First-principles data

| Compound | Space group | Functional | Mean distance from the Sr site to its 5 nearest neighbours [Å] |
|---|---|---|---|
| monoclinic Sr2BiNbO6 | No. 12 | PBEsol | 2.541 |